When Li3NiMnGaMo2O8 (space group C222) is calculated with r2SCAN+U, the modulus of elasticity in shear is 88 GPa and the Young's modulus is 220 GPa. When CaPdAs2O6 (space group R3) is calculated with PBEsol (remark: doubtful: the cell may not be fully relaxed), the calculated band-gap energy is 1.1 eV. When substitutional O on the F site (O_F) (site 1 of 3) in ZnInF5 (space group C2/c) (1 out of 20) is calculated with HSE06, the length of lattice vector a is 8.784 angstrom, the lattice parameter b is 6.520 angstrom, the c lattice constant is 7.392 angstrom, the average bond length at the dopant site (3 nearest neighbors) is 2.072 angstrom and the volume change per atom is 0.563 %. When Cu2Mg3(AsO4)3 (space group C2/c) is calculated with r2SCAN+rVV10, the exothermicity of the reaction with Mg(s) is 4.73 eV per Mg atom and the first-step mass gain due to Mg uptake is 5.9 %. We ran r2SCAN+rVV10 on Fr2NaGdI6 (space group Fm-3m) and found that its Weiss temperature θW is -0.85 K. We ran r2SCAN+rVV10 on Rb4MgBr6 (space group R-3c) and found that its energy above the convex hull is 0.0 meV/atom, its cohesive energy is 3.21 eV/atom and its theoretical density is 3.66 g/cm³. We ran r2SCAN+rVV10 on amorphous silicon yttrium oxide (Y/(Si+Y) = 0.35) (remark: a learned potential made the glass) and found that its density (d) is 3.449 g/cm³, its Young's modulus is 89.571 GPa, its average cation coordination number is 4.923, its average bond length d_avg is 1.959 angstrom and its per-atom formation energy is -3.276 eV/atom. When a Cu-on-Y antisite defect (Cu_Y) in YCuTeS (space group P21/c) is calculated with r2SCAN with HSE06 band edges (remark: further charges may be stable), the no. of unpaired e⁻ (charge -1) is 1 and the no. of unpaired e⁻ (charge -2) is 0.00. We ran HSE06 with spin–orbit coupling on orthorhombic silicon diarsenide (space group Pbam) and found that its intrinsic electrical conductivity divided by the relaxation time at 900 K is 0.00077 ×10¹⁸ per Ω m s. We ran r2SCAN on substitutional Sc on the In site (Sc_In) (site 1 of 2) in In3Te4 (space group R-3m) (x_Sc = 8.33%) and found that its average DOS within approximately ±0.4 eV of the Fermi level is 0.278 states/eV per atom. When Al2NP (space group P3m1) is calculated with r2SCAN (remark: without LO-TO splitting), the top zone-centre optical mode is 665 cm-1. When holes in Ag2GeTe2S (space group Cmc21) is calculated with HSE06 with spin–orbit coupling, the Seebeck coefficient at 600 K and a carrier concentration of 1e+18 cm⁻³ is 597 μV/K, the Seebeck coefficient at 600 K and a carrier concentration of 1e+19 cm⁻³ is 438 μV/K, the Seebeck coefficient at 600 K and a carrier concentration of 1e+20 cm⁻³ is 245 μV/K and the Seebeck coefficient at 600 K and a carrier concentration of 1e+21 cm⁻³ is 89 μV/K.